DFT results

At the PBEsol level, InNiRhHg [F-43m] (remark: without LO-TO splitting) shows a top zone-centre optical mode of 183 1/cm.
At the r2SCAN+rVV10 with HSE06 band edges level, NiAl(110) on KBr(001) (rock salt structure) shows a Schottky barrier to the conduction band of 3.33 eV.